Calculated properties

MnIn2Cl4 [Pbam] by r2SCAN+U+rVV10 → volume per atom 26.3 Å³/atom
α-SrGe(PO₄)₂ by r²SCAN → specific isochoric heat capacity cv at T = 298 K 0.551 kJ/(kg K)
monoclinic C₁₀H₈Cl₂N₂S₂Sn [C2/c, No. 15] by r2SCAN+rVV10 → effective mass of electrons 4.40 m0
rhombohedral SiBiTe₃ [R3̄, No. 148] by r2SCAN+D3(BJ)-ATM → volume per atom 33.9 Å³/atom